According to r²SCAN+rVV10, monoclinic CsV2Sb2 [C2/m] has a Wulff-averaged surface energy of 0.23 J m⁻², a surface area fraction of the dominant form on the equilibrium crystal shape of 70 %, a flatness of the Wulff construction of 3.88, an equilibrium crystal shape (ECS) elongation of 1.31, a sphericity of the Wulff shape of 0.62 and an energy of formation for a particle 5 nanometres in size of -0.255 eV per atom.
At the r²SCAN+U level, cubic Cs2NaCrF6 [Fm-3m] shows a Wulff-averaged surface energy of 0.41 J m⁻², a surface area fraction of the dominant form on the equilibrium crystal shape of 51 %, a flatness of the Wulff construction of 1, an equilibrium crystal shape (ECS) elongation of 1, a sphericity of the Wulff shape of 0.95 and an energy of formation for a particle 5 nanometres in size of -3.079 eV per atom.
At the r²SCAN+rVV10 level, Sc6Ru7Ga16 [Fm-3m] shows a Wulff-averaged surface energy of 1.71 J m⁻², a flatness of the Wulff construction of 1, an equilibrium crystal shape (ECS) elongation of 1, a sphericity of the Wulff shape of 0.97 and an energy of formation for a particle 5 nanometres in size of -0.354 eV per atom.
At the DFT (r2SCAN) level, tetragonal Ba3Hf2O7 [I4/mmm] shows a Wulff-averaged surface energy of 0.89 J m⁻², a surface area fraction of the dominant form on the equilibrium crystal shape of 47 %, a flatness of the Wulff construction of 1.787, an equilibrium crystal shape (ECS) elongation of 1, a sphericity of the Wulff shape of 0.85 and an energy of formation for a particle 5 nanometres in size of -3.397 eV per atom.
According to r²SCAN+rVV10, Rb2Ag17 [Fmmm] has a Wulff-averaged surface energy of 0.25 J m⁻², a surface area fraction of the dominant form on the equilibrium crystal shape of 78 %, a flatness of the Wulff construction of 6.4, an equilibrium crystal shape (ECS) elongation of 1.05 and an energy of formation for a particle 5 nanometres in size of 0.130 eV per atom.
According to DFT (r2SCAN), In2SbAs [P-4m2] (face: (0 0 1)) has a Wulff-averaged surface energy of 0.48 J m⁻², a surface area fraction of the dominant form on the equilibrium crystal shape of 66 %, a flatness of the Wulff construction of 1.01, an equilibrium crystal shape (ECS) elongation of 1, a sphericity of the Wulff shape of 0.91 and an energy of formation for a particle 5 nanometres in size of -0.170 eV per atom.
At the r²SCAN+rVV10 level, tetragonal Rh2InSi [P4/mmm] shows a Wulff-averaged surface energy of 1.51 J m⁻², a surface area fraction of the dominant form on the equilibrium crystal shape of 42 %, a flatness of the Wulff construction of 1.142, an equilibrium crystal shape (ECS) elongation of 1, a sphericity of the Wulff shape of 0.95 and an energy of formation for a particle 5 nanometres in size of -0.506 eV per atom.